Computed values

Within DFT (r2SCAN), Pt₂RhGa (P4/mmm) is found to have a Rh-site V_zz of -5.04 ×10²¹ V/m², an EFG asymmetry parameter η at the Rh site of 0.00, a Ga-site V_zz of 1.10 ×10²¹ V/m², an EFG asymmetry parameter η at the Ga site of 0.00, a modulus of the gallium nuclear quadrupole coupling e²Qq/h of 4.53 MHz and a maximum gallium nuclear quadrupole resonance (NQR) frequency of 2.26 MHz. Within DFT (r2SCAN), CuAuSb2 (Amm2) is found to have a Cu-site V_zz of 1.05 ×10²¹ V/m², an EFG asymmetry parameter η at the Cu site of 0.40, a modulus of the copper nuclear quadrupole coupling e²Qq/h of 5.59 MHz and a maximum copper nuclear quadrupole resonance (NQR) frequency of 2.87 MHz. MgPd₃Au₄ (C222) was studied in DFT (r2SCAN), where its Mg-site V_zz equals -0.40 ×10²¹ V/m², its EFG asymmetry parameter η at the Mg site equals 0.90, its modulus of the magnesium nuclear quadrupole coupling e²Qq/h equals 1.92 MHz and its maximum magnesium nuclear quadrupole resonance (NQR) frequency equals 0.517 MHz. NbMoSe5 (P21/m) was studied in r2SCAN+rVV10, where its Nb-site V_zz equals -3.30 ×10²¹ V/m², its EFG asymmetry parameter η at the Nb site equals 0.59, its modulus of the niobium nuclear quadrupole coupling e²Qq/h equals 25.5 MHz, its maximum niobium nuclear quadrupole resonance (NQR) frequency equals 4.13 MHz, its Mo-site V_zz equals -5.17 ×10²¹ V/m² and its EFG asymmetry parameter η at the Mo site equals 0.40. PdCuAg (C2/m) was studied in DFT (r2SCAN), where its Pd-site V_zz equals -2.58 ×10²¹ V/m², its EFG asymmetry parameter η at the Pd site equals 0.21, its modulus of the palladium nuclear quadrupole coupling e²Qq/h equals 41.1 MHz, its maximum palladium nuclear quadrupole resonance (NQR) frequency equals 12.2 MHz, its Cu-site V_zz equals 1.12 ×10²¹ V/m² and its EFG asymmetry parameter η at the Cu site equals 0.24. Within DFT (r2SCAN), Mo₂Ni₃Ge (P6₃/mmc) is found to have a Mo-site V_zz of -6.68 ×10²¹ V/m², an EFG asymmetry parameter η at the Mo site of 0.00, a modulus of the molybdenum nuclear quadrupole coupling e²Qq/h of 3.55 MHz, a maximum molybdenum nuclear quadrupole resonance (NQR) frequency of 1.07 MHz, a Ni-site V_zz of 1.41 ×10²¹ V/m² and an EFG asymmetry parameter η at the Ni site of 0.07. Within DFT (r2SCAN), CuCdVO₄ (Cmcm) is found to have a V-site V_zz of -1.16 ×10²¹ V/m², an EFG asymmetry parameter η at the V site of 0.06, a modulus of the vanadium nuclear quadrupole coupling e²Qq/h of 1.46 MHz and a maximum vanadium nuclear quadrupole resonance (NQR) frequency of 0.313 MHz. ordered ScTa₀.₅Nb₀.₅Ge (P4̄m2) was studied in DFT (r2SCAN), where its Ge-site V_zz equals -2.28 ×10²¹ V/m², its EFG asymmetry parameter η at the Ge site equals 0.17, its modulus of the germanium nuclear quadrupole coupling e²Qq/h equals 10.8 MHz and its maximum germanium nuclear quadrupole resonance (NQR) frequency equals 1.80 MHz. Within DFT (r2SCAN), ScHf₂Co₃ (P3̄m1) is found to have a Sc-site V_zz of 0.08 ×10²¹ V/m², an EFG asymmetry parameter η at the Sc site of 0.00, a modulus of the scandium nuclear quadrupole coupling e²Qq/h of 0.405 MHz and a maximum scandium nuclear quadrupole resonance (NQR) frequency of 0.087 MHz. Sc₄In₅Al₂ (P2/m) was studied in DFT (r2SCAN), where its Al-site V_zz equals -0.98 ×10²¹ V/m², its EFG asymmetry parameter η at the Al site equals 0.87, its modulus of the aluminum nuclear quadrupole coupling e²Qq/h equals 3.49 MHz and its maximum aluminum nuclear quadrupole resonance (NQR) frequency equals 0.943 MHz. Sc(ClO₄)₂(OH)·H₂O (P2₁/c) was studied in r2SCAN+rVV10, where its Sc-site V_zz equals -1.14 ×10²¹ V/m², its EFG asymmetry parameter η at the Sc site equals 0.51, its modulus of the scandium nuclear quadrupole coupling e²Qq/h equals 6.09 MHz and its maximum scandium nuclear quadrupole resonance (NQR) frequency equals 1.27 MHz. Rb₂NaTlBr₄ (P2/m) was studied in r2SCAN+rVV10, where its Na-site V_zz equals 0.191 ×10²¹ V/m², its EFG asymmetry parameter η at the Na site equals 0.10, its modulus of the sodium nuclear quadrupole coupling e²Qq/h equals 0.481 MHz, its maximum sodium nuclear quadrupole resonance (NQR) frequency equals 0.241 MHz, its Tl-site V_zz equals -3.35 ×10²¹ V/m² and its EFG asymmetry parameter η at the Tl site equals 0.98.